Simulation summary

## Ca3Ir2Zn3 in Cmcm
r²SCAN results
mean Bader charge (Ca): 1.36 e
mean Bader charge (Ir): -1.70 e
mean Bader charge (Zn): -0.23 e